Pd2InAl [P4/mmm]; r2SCAN; volume of the unit cell 63.34 Å³; number of formula units Z 1
C7H5Cl2NO2 [P-1]; rVV10; volume of the unit cell 382.1 Å³; number of atoms in the cell 34
Ba3Au2Al9 [Immm]; r2SCAN; volume of the unit cell (28 atoms) 681.0 Å³; volume per atom 24.32 Å³
CsOsF6 [R-3m, rhombohedral]; AM05; volume of the unit cell (hexagonal axes) 452.0 Å³; number of atoms in the cell 24
Sc8Bi7Se [Fm-3m, cubic]; r2SCAN; volume of the unit cell 1684 Å³; number of atoms in the cell 64; volume per atom 26.32 Å³
ordered Sn0.5Si2.5N4 [Pm, monoclinic]; GFN1-xTB (tight binding); volume of the unit cell 161.9 Å³; number of atoms in the cell 14
Zn3InBi3 [P3, trigonal]; r2SCAN+rVV10; volume of the unit cell (77 atoms) 2057 Å³
K2CoO3 [Cmcm, orthorhombic]; r2SCAN; volume of the unit cell 478.8 Å³; number of formula units Z 4; volume per atom 19.95 Å³
Mo2Si [P-31m]; HSE06; volume of the unit cell (9 atoms) 155.7 Å³
Co3Zn [R-3m, rhombohedral]; PBEsol; volume of the unit cell (hexagonal axes) 131.6 Å³; number of formula units Z 3
NiCuAl3 [P3m1, trigonal]; r2SCAN; volume of the unit cell 69.95 Å³; number of atoms in the cell 5
PbClBr [P4/nmm, tetragonal]; LDA; volume of the unit cell 172.2 Å³; number of formula units Z 2
beta-PdCu; PBEsol; volume of the unit cell 25.96 Å³; number of atoms in the cell 2
Zr2PdH2 [I4/mmm, tetragonal]; r2SCAN; volume of the unit cell 129.2 Å³; number of atoms in the cell 10
SrPt2Ga2 [P4/nmm, tetragonal]; r2SCAN; volume of the unit cell 197.9 Å³; number of atoms in the cell 10
In2GaAl3N6 [Cm, monoclinic]; PBE; volume of the unit cell (Z = 2) 300.9 Å³
Ca3GeO [Pnma]; r2SCAN; volume of the unit cell (Z = 4) 417.6 Å³; volume per atom 20.88 Å³
PtAg3 [Pm-3m, cubic]; PBE; volume of the unit cell 68.30 Å³; number of atoms in the cell 4; volume per atom 17.08 Å³
Ba2LaIrO6 [C2/m, monoclinic]; HSE06; volume of the unit cell 312.4 Å³; number of atoms in the cell 20
orthorhombic PtSi [Pnma]; PET-MAD-S 1.6 (machine-learned potential); volume of the unit cell (Z = 4) 121.2 Å³
CaMg2SbAs [P3m1, trigonal]; PBEsol; volume of the unit cell (Z = 1) 126.5 Å³; volume per atom 25.30 Å³
CrZn [Pm-3m, cubic]; PBEsol; volume of the unit cell 26.89 Å³; number of formula units Z 1
Co4Al5Si [P3m1]; r2SCAN; volume of the unit cell (Z = 1) 130.2 Å³
ScTa2Fe3 [P4/mmm, tetragonal]; PBEsol; volume of the unit cell (6 atoms) 84.27 Å³
CuAgHgSiS4 [Pc, monoclinic]; PBEsol; volume of the unit cell 322.8 Å³; number of atoms in the cell 16; volume per atom 20.17 Å³
BaMg2Se2S [Imm2, orthorhombic]; r2SCAN; volume of the unit cell 303.7 Å³; number of atoms in the cell 12; volume per atom 25.31 Å³
Ir2P [Fm-3m, cubic]; optB86b-vdW; volume of the unit cell 173.6 Å³; number of formula units Z 4
beta-ZrSi; PBEsol; volume of the unit cell (Z = 4) 137.9 Å³
YAg2Si2 [I4/mmm, tetragonal]; vdW-DF3-opt1; volume of the unit cell (10 atoms) 181.1 Å³; volume per atom 18.11 Å³
Hf6PdSb [Pm-3, cubic]; r2SCAN; volume of the unit cell (Z = 1) 164.7 Å³
Ni9In7Ga2 [P-62m, hexagonal]; r2SCAN; volume of the unit cell (18 atoms) 293.4 Å³; volume per atom 16.30 Å³
Au5SnSi [P4/mmm]; r2SCAN; volume of the unit cell 129.6 Å³; number of atoms in the cell 7; volume per atom 18.52 Å³